Q: What does r2SCAN+rVV10 give for Mg5Pd5Sb in R3m?
A: The bulk modulus is 91 GPa.

Q: What does r²SCAN give for ErFe2Si2 in I4/mmm?
A: The bulk modulus is 134 GPa.

Q: What does r²SCAN give for BaAuIn2Ga in Imm2?
A: The bulk modulus is 54 GPa.

Q: What does PET-OMat-S+D3(BJ) (machine-learned potential) give for BeCu2Br2Cl2 in Fmm2?
A: The bulk modulus is 34 GPa.

Q: What does r²SCAN give for Ti2PdAl3 in P63/mmc?
A: The bulk modulus is 132 GPa.

Task: estimate the GGA-PBEsol result for Li2PbO3 in Cmc21.
Answer: bulk modulus 57 GPa

Q: What does HISS give for YZnP in P-6m2?
A: The bulk modulus is 96 GPa.

Task: estimate the r²SCAN result for RhSn4S8 in R-3m.
Answer: bulk modulus 57 GPa

Q: What does GGA-PBEsol give for Sc6S5 in C2/m?
A: The bulk modulus is 97 GPa.

Q: What does r²SCAN give for K2Ca3Si3O10 in C2/c?
A: The bulk modulus is 83 GPa.

Task: estimate the r²SCAN result for Sc6Mg2O in Fm-3m.
Answer: bulk modulus 65 GPa

Task: estimate the GGA-PBEsol result for Al3GaSe6 in Cm.
Answer: bulk modulus 26 GPa

Q: What does rVV10 give for WMoSSe3 in Pmn21?
A: The bulk modulus is 52 GPa.

Q: What does r²SCAN give for Na3MoO3F3 in R3?
A: The bulk modulus is 51 GPa.

Task: estimate the r²SCAN result for La4Cu3O4Se4 in I-42m.
Answer: bulk modulus 75 GPa

Q: What does r²SCAN give for TbReCo in Cmcm?
A: The bulk modulus is 138 GPa.